alpha-Al2O3 in R-3c, La on Al's site next to interstitial Cu / DFT (r2SCAN) (remark: La_Al–Cu_i(+4) may not be converged) / pairing energy (energy cost of separating the pair) for La<sub>Al</sub>[+] + Cu<sub>i</sub>[3+] -> (La<sub>Al</sub>-Cu<sub>i</sub>)[4+]: -0.46 eV
TiTa<sub>2</sub>O<sub>4</sub>N<sub>2</sub> in P-1 / r2SCANh / calculated bandgap energy: 3.17 eV
InGeCrF<sub>6</sub> in P3, +1.5% uniaxial strain along [11-20] / rVV10 / net magnetization: 0.33 μB/atom
c-BN(001)–Fe<sub>3</sub>Si interface / r2SCAN with HSE06 band edges (remark: this method failed its lab check) / electron Schottky barrier: 3.38 eV / hole Schottky barrier: 2.40 eV
Na<sub>6</sub>CdGe<sub>2</sub> (010) in C2/m, 5.2 Å film / PET-OMat-S (machine-learned potential) / surface formation energy: 0.26 J/m^2
SrCuSeF in P4/nmm, N<sub>Se</sub>, in the growth that favours it most / r2SCAN with HSE06 band edges / E<sub>form</sub> at the VBM (q = -1): 4.96 eV
amorphous Hf72Al28 oxynitride with 50% N / r2SCAN+rVV10 (remark: a learned potential made the glass; this method failed its lab check; its conductivities tend to be low) / thermal conductivity (Allen-Feldman, 600 K): 0.916 W m-1 K-1
Mg<sub>3</sub>Ni<sub>5</sub>O<sub>8</sub> in R-3m / DFT (r2SCAN) / paramagnetic Curie–Weiss temperature: -144 K
C15H13N3O2S in P-1 / r2SCAN+rVV10 / m*<sub>h</sub>,a: 5.1 mₑ
LiMg in Fd-3m, spin-orbit: if heavy / isotropic Eliashberg theory in r2SCAN / r2SCAN superconducting transition temperature from isotropic Eliashberg theory including any spin-orbit correction: 0.0 K
SrSbF<sub>7</sub> in P-1 / DFT (r2SCAN) / enthalpy of formation: -3.12 eV atom⁻¹
TlPdI<sub>2</sub>Br<sub>6</sub> in P1 / hybrid DFT (HSE06) / highest Pd on-site moment magnitude within atom-centered spheres: 0.46 μB / highest Br on-site moment magnitude within atom-centered spheres: 0.12 μB
Y<sub>3</sub>C in Immm / r2SCAN+rVV10 / percentage change in lattice constant a for a volume change of 1%: 0.31 / percentage b-axis strain at 1% volumetric strain: 0.25 / Δc/c (%) per 1% ΔV/V: 0.44
LiYH4 in P-42c / hybrid DFT (HSE06) / calculated bandgap energy: 3.27 eV
Ni<sub>2</sub>FeTi<sub>3</sub>(PO<sub>4</sub>)<sub>6</sub> in R3 / r2SCAN+U / ⟨V<sub>Bader</sub>⟩(Ni): 10.3 Å³ / ⟨V<sub>Bader</sub>⟩(Fe): 9.1 Å³ / ⟨V<sub>Bader</sub>⟩(Ti): 6.8 Å³ / ⟨V<sub>Bader</sub>⟩(P): 2.8 Å³ / ⟨V<sub>Bader</sub>⟩(O): 15.0 Å³
Li<sub>2</sub>HfBr<sub>6</sub> in P-31c / r2SCAN+rVV10 / principal EFG component V<sub>zz</sub> at the Hf site: 0.23 ×10²¹ V/m² / (V<sub>xx</sub> − V<sub>yy</sub>)/V<sub>zz</sub> at the Hf site: 0.00 / magnitude of C<sub>Q</sub>(Hf): 19.1 MHz / highest ν<sub>NQR</sub>(Hf): 4.10 MHz / principal EFG component V<sub>zz</sub> at the Br site: 11.9 ×10²¹ V/m² / (V<sub>xx</sub> − V<sub>yy</sub>)/V<sub>zz</sub> at the Br site: 0.07
B<sub>2</sub>PAs in I-42d, -3% uniaxial strain along [110] / r2SCAN+D3(BJ) / atomic volume: 12.2 Å3/atom
FeAuBi<sub>4</sub> in P2/m / optB88-vdW (remark: doubtful: it includes the strain energy of another functional's geometry) / enthalpy of formation: 0.26 eV atom⁻¹
RbLiSnSe3 in P21/m / r2SCAN+rVV10 shifted to the HSE06 gap / static refractive index n(0): 2.50 / ion-clamped dielectric constant: 6.23 / refractive index n (λ = 589 nm): 2.96 / static electronic birefringence: 0.238 / birefringence at 589 nm: 0.587 / lowest photon energy with direct absorption coefficient α<sub>dir</sub> ≥ 1 μm⁻¹: 1.88 eV
Ba2SmCu3O7 in #47 / hybrid DFT (HSE06) (remark: 4f levels left out) / calculated bandgap energy: 0.00 eV
ZnHfO<sub>3</sub> in R-3c, n-type carriers / r2SCAN + SOC / absolute Seebeck coefficient S(T = 300 K) at doping level N = 1e+18 cm⁻³: -380 uV/K / absolute Seebeck coefficient S(T = 300 K) at doping level N = 1e+19 cm⁻³: -192 uV/K / absolute Seebeck coefficient S(T = 300 K) at doping level N = 1e+20 cm⁻³: -59 uV/K
Cd<sub>4</sub>ZnTe<sub>5</sub> in R3m / AM05 / enthalpy of formation: -0.32 eV atom⁻¹
Zn<sub>2</sub>Ga<sub>2</sub>O<sub>5</sub> in R3m / DFT (r2SCAN) / unit-cell parameter a: 3.176 Å / cell parameter along the c axis: 33.64 Å / ρ: 5.936 g/cm^3 / mean NN distance: 1.944 Å
Rb<sub>4</sub>Pu<sub>3</sub>HfTe<sub>8</sub> in R-3m / r2SCAN+rVV10 / maximum sphere-projected spin moment: 5.16 μB